Measured properties

compound, source, ordered moment [μB]
PdFe (for Fe), experimental, 2.9
"NdRh4B4 (maximum ordered moment, for Nd, along [001])", experimental, 3.4
"Ni3Mn (atomically ordered, for Mn)", experimental, 3.64
Pb2Sr2PrCu3O8 (for Pr), experimental, 1.4
"Sm2Fe17N3 (R-3m, Th2Zn17 type, rhombohedral, 18h site, for Fe)", experimental, 2.4
"FeSb2O4 (P42/mbc, for Fe, 4.2 K)", experimental, 3.8
CeRh2Si2 (for Ce), experimental, 1.8
"Mn (fcc, for Mn, 298 K)", experimental, 2.3